First-principles data

W2Ge [P-1] / DFT (r2SCAN) / unit cell volume (Z = 24): 1302 Å³
NbZrCN [P4/mmm] / DFT-PBEsol / unit-cell volume: 45.72 Å³ / number of atoms in the cell: 4
CuInSnO4 [Pmc2_1] / MACE-MPA-0 (machine-learned potential) / conventional cell volume (14 atoms): 174.1 Å³ / volume per atom: 12.44 Å³
Cu2ZnBr4 [P-42m] / AM05 / unit cell volume: 176.3 Å³ / number of atoms in the cell: 7
Ni2Cu3Al [Cmmm] / DFT (r2SCAN) / cell volume: 136.0 Å³ / number of atoms in the cell: 12
beta-tin / DFT-PBEsol / volume of the unit cell (4 atoms): 107.5 Å³ / volume per atom: 26.87 Å³
HfNbP [P-62m] / revTPSS / unit cell volume (Z = 3): 148.3 Å³
TiAl2 [Cmmm] / HSE03 / unit cell volume: 188.6 Å³ / number of formula units Z: 4
CaCdO2 [P4/mmm] / DFT (r2SCAN) / volume of the unit cell: 53.40 Å³ / number of atoms in the cell: 4
Zr2V3Ir [R-3m] / optB88-vdW / cell volume (hexagonal axes): 297.5 Å³ / number of formula units Z: 3 / volume per atom: 16.53 Å³
ZrRu2Ge [Fm-3m] / TM / unit cell volume (16 atoms): 242.0 Å³
InAl4P4N [R3m] / PET-MAD-S 1.6+D3(BJ) (machine-learned potential) / unit cell volume (hexagonal axes): 572.4 Å³ / number of formula units Z: 3
Sc3S [Cmcm] / DFT (r2SCAN) / cell volume (16 atoms): 320.0 Å³
Ti2TaRe [F-43m] / DFT (r2SCAN) / unit cell volume (16 atoms): 262.7 Å³
SrLa2HfO6 [R-3] / DFT (r2SCAN) / volume of the conventional unit cell (hexagonal axes): 473.8 Å³ / number of formula units Z: 3 / volume per atom: 15.79 Å³
Ba2TiSnO6 [Amm2] / PBEsol+U / volume of the conventional unit cell: 271.4 Å³ / number of atoms in the cell: 20